Compound & Symmetry & System & Theory & Remark & Result \\
\hline
BaCu2SnSe4 & Ama2 & - & r2SCAN+rVV10 & - & net magnetic moment μ 0.00 μ_B/atom \\
2H-MoSe₂ & - & - & r2SCAN+rVV10 & - & gravimetric heat capacity (T = 300 K) 0.270 J/g·K \\
AsK₃Se₄ & No. 62 & - & r2SCAN+rVV10 & - & E above hull 0.0 meV per atom; cohesive energy of the solid 3.05 eV atom⁻¹; mass per unit volume 3.39 g/cm^3 \\
CuPd3O4 & Pnnm & - & r2SCAN+rVV10 & - & Λ50 at 300 K (phonon BTE, r2SCAN) 168.0 nm; four-phonon contribution to the total scattering rate of heat-carrying phonons at 300 K (BTE, r2SCAN) 9.4 % \\
YbAgIn2 & Cmcm & - & PET-OMat-S (machine-learned potential) & - & heat of formation -0.30 eV atom⁻¹ \\
A15 AlMo₃ & - & - & DFT-PBEsol & - & heat of formation -0.24 eV atom⁻¹ \\
CaGa₂MgPt₂ & No. 164 & - & DFT-r2SCAN & - & bulk elastic modulus 86 GPa \\
Al₂MgO₄ spinel & No. 227 & native Mg interstitial, growth conditions most conducive to defect formation & r2SCAN with HSE06 band edges & further charges may be stable & E_form (EF at midgap) 1.44 eV \\
LaO₈RbW₂ & No. 12 & - & DFT-r2SCAN & - & Fröhlich coupling constant α for holes 6.50; effective longitudinal optical phonon frequency 55 meV \\
antifluorite Na₂O(110) deposited on tetragonal ZnSiAs₂(110) & - & - & r2SCAN+rVV10 & - & W_sep 1.68 J/m2; shortest distance across the interface 1.68 angstrom; dipole-induced potential shift at the interface -3.40 eV \\
AuNi₄Ti & No. 216 & neutral Ni monovacancy, 24-atom supercell, referenced to the pure elements & r2SCAN-L & doubtful: it includes the strain energy of another functional's geometry & energy of formation 1.15 eV \\
AgZn₅ & No. 140 & - & DFT-HSE06 & - & volume per atom 16.9 Å³ per atom \\